* Ca2RhAu3Ga4 (No. 115): DFT-r2SCAN unscreened Drude plasma energy 4.59 eV, smallest principal value of unscreened ħω_p 3.07 eV, energy of the lowest plasmon mode 12.09 eV, −ε1/ε2 at 633 nm 0.67, solar absorptance αs (opaque) 33 %, visible light transmission (VLT) through a 10 nm film 30 %
* NaAcOsO6 (P312): DFT-r2SCAN n(Ac 6d) per atom summed over filled states 0.9, band center ε_6d − E_VBM of occupied Ac states -2.57 eV, n(Ac 5f) per atom summed over filled states 0.4, band center ε_5f − E_VBM of occupied Ac states -1.92 eV, n(Os 5d) per atom summed over filled states 4.5, band center ε_5d − E_VBM of occupied Os states -5.40 eV
* FePd2O6, point defect Co_Pd in a sheet, 1-in-8 replacement: DFT-r2SCAN (remark: doubtful: the cells may be in different spin or electronic states, so their differences needn't come from the stated change) a-axis length 5.105 angstrom, thickness between the outermost atoms 1.935 angstrom, average distance from the impurity site to the 6 nearest atoms 1.913 angstrom, relative change in area per atom -3.951 %
* HfCr2Pt9 (No. 123): DFT-r2SCAN mean Hf Bader volume 11.1 Å^3, mean Cr Bader volume 9.7 Å^3, mean Pt Bader volume 17.0 Å^3